* Ba3NF3 [P2_1/m]: DFT (r2SCAN) lowest optical phonon at the zone centre (negative if imaginary) 38.43 cm⁻¹
* La10RuAl3 [P63/mmc]: DFT (r2SCAN) electrons per atom (filled shells, La 5d) 2.2, band centre from the Fermi level (filled shells, La 5d) -1.25 eV, electrons per atom (filled shells, La 4f) 0.1, band centre from the Fermi level (filled shells, La 4f) -1.06 eV, electrons per atom (filled shells, Ru 4d) 7.4, band centre from the Fermi level (filled shells, Ru 4d) -2.25 eV
* lutetium gold silicide LuAuSi [P6_3mc], fixed LaAuSi cell: DFT (PBEsol) resistivity times mean free path, ρλ (along c) 20.46 10⁻¹⁶ Ω m²
* cesium cadmium tin chloride Cs2CdSnCl6 [Fm-3m]: r2SCAN+rVV10 field gradient Vzz (Cs) 0.00 ×10²¹ V/m², field gradient Vzz (Cd) 0.00 ×10²¹ V/m², field gradient Vzz (Sn) 0.00 ×10²¹ V/m², field gradient Vzz (Cl) 10.8 ×10²¹ V/m², field gradient's asymmetry (Cl) 0.00, quadrupole coupling size (Cl) 21.3 MHz
* monoclinic Li3TaO4 (001) on top of orthorhombic MoO3 (100): r2SCAN+rVV10 with HSE06 band edges valence offset (film less substrate) 1.70 eV, conduction offset (film less substrate) 4.65 eV
* Nb4AlSiC2 [P-6m2], (11-20) surface, 7.8 Å film: DFT (PBEsol) density of states within about 0.2 eV of the Fermi level 0.607 states/eV per atom
* NbWFe4 [F-43m]: DFT (r2SCAN) permittivity at 633 nm (ε1) 3.7, permittivity at 633 nm (ε2) 33
* cesium strontium yttrium bromide CsSrYBr6 [P-31c]: r2SCAN+rVV10 field gradient Vzz (Cs) 0.35 ×10²¹ V/m², field gradient's asymmetry (Cs) 0.00, quadrupole coupling size (Cs) 0.029 MHz, highest NQR line (Cs) 0.006 MHz, field gradient Vzz (Sr) 1.01 ×10²¹ V/m², field gradient's asymmetry (Sr) 0.00
* iron vanadium selenide Fe2VSe4 [Cm]: DFT (r2SCAN) field gradient Vzz (V) -1.75 ×10²¹ V/m², field gradient's asymmetry (V) 0.49, quadrupole coupling size (V) 2.20 MHz, highest NQR line (V) 0.461 MHz
* copper magnesium aluminum oxide CuMg30AlO32 [P4/mmm]: hybrid DFT (HSE06) magnetic moment 0.00 μB/atom
* Tl2MgBr2Cl2 [I4/mmm]: PET-MAD-S 1.6 (machine-learned potential) bulk modulus 25 GPa
* Ti3Te [Pm-3n]: DFT (r2SCAN) sizes of spin moments (with spin-orbit coupling, Ti) 0.34 μB, net spin moment (with spin-orbit coupling) 1.46 μB per formula unit